DFT results

orthorhombic Ba$_2$YGaTe$_5$ in Cmc2$_1$, gap: G0W0, wavelength: 589, thickness: 500 by r²SCAN with independent particles and G0W0's gap, where absorption reaches 1 per μm => E(α = 1 μm⁻¹) 1.66 eV
triclinic NaP$_{15}$ in P$\bar{1}$, electrons by r²SCAN + SOC => Seebeck coefficient at 900 K and a carrier concentration of 1e+18 cm⁻³ -698 μV K⁻¹, Seebeck coefficient at 900 K and a carrier concentration of 1e+19 cm⁻³ -501 μV K⁻¹, Seebeck coefficient at 900 K and a carrier concentration of 1e+20 cm⁻³ -305 μV K⁻¹, Seebeck coefficient at 900 K and a carrier concentration of 1e+21 cm⁻³ -131 μV K⁻¹
rhombohedral RbTmO$_2$ in R$\bar{3}$m, $\mathrm{Zr_{Tm}}$ defect, in the growth limit that most favours this defect by r²SCAN with HSE06 band edges (remark: further charges may be stable) => E$_{form}$ at the VBM (q = +1) -3.35 eV, E$_{form}$ at the VBM (q = 0) 1.17 eV
monoclinic ordered LaMg$_{0.5}$Zn$_{1.5}$Pt(001) surface in Cm, outermost layer Zn, subsurface LaPt by r²SCAN => electron work function 3.9 eV
tetragonal Cs$_2$MoBr$_2$Cl$_4$ in I4/mmm by HSE => calculated bandgap energy 1.5 eV
orthorhombic ordered ZnGeP$_{0.5}$As$_{1.5}$ in Amm2 by HSE => calculated bandgap energy 0.0 eV
rhombohedral ordered Sr$_{0.6}$Ca$_{0.4}$O in R$\bar{3}$m by r²SCAN => ΔH$_f$ -3.0 eV atom⁻¹
monoclinic LiTl$_3$Ce$_2$S$_6$ in C2/m by r²SCAN+rVV10 => calculated direct band gap 0.86 eV, calculated band-gap energy (incl. SOC) 0.78 eV
Sr3H5Br in Cmcm by r²SCAN => calculated direct band gap 3.18 eV
trigonal BaZnO$_2$(0001) on a rhombohedral Sb$_2$Te$_3$(0001) substrate by r²SCAN+rVV10 with HSE06 band edges => E$_v$(BaZnO$_2$) - E$_v$(Sb$_2$Te$_3$) -1.67 eV, E$_c$(BaZnO$_2$) - E$_c$(Sb$_2$Te$_3$) 2.10 eV
orthorhombic Nb$_2$VSb in Ama2 by r²SCAN => N(E$_F$) with SOC 0.39 per eV per atom
tetragonal Zr$_2$FeCo in P4/mmm by r²SCAN => net magnetization 0.3 μB per atom